First-principles data

| Compound | Space group | Method | Debye temperature ΘD from the average sound velocity [K] |
|---|---|---|---|
| TaCo2B | P21/c, #14 | GGA-PBEsol | 509.5 |
| TiIrRhZn | F-43m, #216 | PET-OMat-S (machine-learned potential) | 388.6 |
| CsTlZn2P2 | P-3m1, #164 | r²SCAN | 245.0 |
| Y3ScS4 | Pm-3m | SevenNet-l3i5 (machine-learned potential) | 320.4 |
| NbPt2Ni | I4/mmm, #139 | HISS | 389.4 |
| ordered In1.5Ga0.5NAs | Amm2, #38 | PET-OMAD-S (machine-learned potential) | 264.3 |
| Cs2TeCl4Br2 | I4/mmm, #139 | GGA-PBEsol | 130.0 |
| BaGa | P-1 | GGA-PBEsol | 170.5 |
| Zr5In3 | Cmmm, #65 | GGA-PBEsol | 272.8 |
| Hf3N4 | Pnma | GGA-PBEsol | 437.2 |
| FrK2I2Br | Cm, #8 | GGA-PBEsol | 113.1 |
| CaMgSe2 | P4/mmm, #123 | PET-MAD-S 1.6 (machine-learned potential) | 356.6 |